| crystal | symmetry | case | functional | remark | defect formation energy at mid-gap [eV] |
|---|---|---|---|---|---|
| GaIn$_3$P$_4$ | P$\bar{4}$3m | P$_\text{Ga}$, in the growth environment that most promotes this defect | r2SCAN with HSE06 band edges | - | 1.59 |
| Cu2ZnSiS4 | Pc | Zn on Cu's site, site 2a at 0.25 0.33 0.75, in the growth that favours it most | r2SCAN with HSE06 band edges | further charges may be stable | 0.90 |
| AgCuHgGeS4 | I-4 | F on S's site, in the growth that favours it most | r2SCAN with HSE06 band edges | - | 0.66 |
| CaIr2P2 | P3221 | Se on P's site, in the growth that favours it most | r2SCAN with HSE06 band edges | further charges may be stable | 2.71 |
| AuCuSe$_4$ | P2$_1$/m | Cl$_\text{Se}$, Wyck. 2e, frac. coords 0.65 0.25 0.07, defect's lowest-energy growth limit | r2SCAN with HSE06 band edges | further charges may be stable | 1.08 |
| CdCu$_2$GeSe$_3$S | Cm | V$_\text{Cu}$, in the growth environment that most promotes this defect | r2SCAN with HSE06 band edges | - | 0.31 |
| Fe2TiSi | Fm-3m | In on Si's site, in the growth that favours it most | r2SCAN with HSE06 band edges | - | 1.62 |
| trigonal K$_2$GeF$_6$ | - | Cl$_\text{F}$, in the growth environment that most promotes this defect | r2SCAN with HSE06 band edges | further charges may be stable | 0.81 |
| Ga$_5$As$_3$Se$_3$ | Pmm2 | V$_\text{As}$, at (0, 0.17, 0.76), Wyckoff 2g, synthesis conditions most conducive to this defect | r2SCAN+rVV10 with HSE06 band edges | further charges may be stable | 2.84 |
| BeZnTe$_2$ | Pmn2$_1$ | Te$_\text{Zn}$, in the growth environment that most promotes this defect | r2SCAN+rVV10 with HSE06 band edges | - | 2.40 |
| alpha-B | R$\bar{3}$m | C$_\text{B}$, Wyck. 18h, x/a = 0.12, y/b = 0.88, z/c = 0.39, allowed chemical potentials that minimize the defect's E$_f$ | r2SCAN with HSE06 band edges | further charges may be stable | 2.23 |
| BaB$_2$Se$_4$ | Cccm | N$_\text{Se}$, 8l site at (0.25, 0.89, 0), under the defect's most favorable growth conditions | r2SCAN+rVV10 with HSE06 band edges | - | 3.00 |
| tetragonal HfSrO$_3$ | - | Ce$_\text{Sr}$, in the growth environment that most promotes this defect | r2SCAN with HSE06 band edges | The perfect crystal gains by a distortion that a defect or a carrier set off in another calculation, so it is probably unstable at 0 K, and these numbers are for the undistorted form | -1.40 |
| diamond-cubic Ge | Fd$\bar{3}$m | Ba$_\text{Ge}$, in the growth environment that most promotes this defect | r2SCAN with HSE06 band edges | further charges may be stable | 3.90 |
| Mg$_2$SiSe$_4$ | Pnma | Si$_\text{i}$, in the growth environment that most promotes this defect | r2SCAN with HSE06 band edges | further charges may be stable | 3.12 |
| ZnMgSe$_2$ | P$\bar{4}$m2 | H$_\text{i}$, in the growth environment that most promotes this defect | r2SCAN+rVV10 with HSE06 band edges | - | 1.90 |
| CuLaOS | P4/nmm | F$_\text{O}$, in the growth environment that most promotes this defect | r2SCAN with HSE06 band edges | - | 0.70 |
| CaAlO$_4$B | Ccc2 | Al$_\text{B}$, in the growth environment that most promotes this defect | r2SCAN with HSE06 band edges | - | 1.61 |
| In$_2$Ca$_3$As$_4$ | Pnnm | V$_\text{In}$, in the growth environment that most promotes this defect | r2SCAN+rVV10 with HSE06 band edges | further charges may be stable | 1.60 |
| La$_4$Si$_2$O$_7$S$_3$ | I4$_1$/amd | S$_\text{O}$, Wyck. 8e, frac. coords 0 0.25 0.14, defect's lowest-energy growth limit | r2SCAN with HSE06 band edges | - | 1.31 |
| Pt$_3$MgO$_6$ | Cmmm | C$_\text{O}$, 8p site at (0.21, 0.37, 0), in equilibrium with the host's decomposition products | r2SCAN with HSE06 band edges | further charges may be stable | 4.81 |
| ZnHg$_2$Te$_3$ | Cc | Hg$_\text{Zn}$, in the growth environment that most promotes this defect | r2SCAN+rVV10 with HSE06 band edges | - | 0.04 |
| Re$_6$Se$_7$I$_4$ | R3c | F$_\text{I}$, 18b (0.07, 0.4, 0.95), μ$_i$ set by the competing phases the host would decompose into | r2SCAN+rVV10 with HSE06 band edges | - | 0.68 |
| AgCuGa2O4 | P-6m2 | F on O's site, site 2g at 0 0 0.18, in the growth that favours it most | r2SCAN with HSE06 band edges | - | 1.07 |